Simulation summary

According to DFT-r2SCAN, Ti2Ni (No. 140) has a ratio of absorption cross-section to particle volume for a small sphere suspended in water at wavelengths of 400 to 700 nm of 14 μm²/μm³ and a ratio of absorption cross-section to particle volume for a small sphere suspended in water at wavelengths of 700 to 1350 nm of 4.4 μm²/μm³. At the DFT-r2SCAN level, BiAuO3 (No. 63) shows a bismuth electric field gradient (Vzz) of 20.9 ×10²¹ V/m², a ηQ(Bi) of 0.10, an absolute value of eQV_zz/h at the bismuth nucleus of 213 MHz and a highest-frequency Bi NQR line of 35.4 MHz.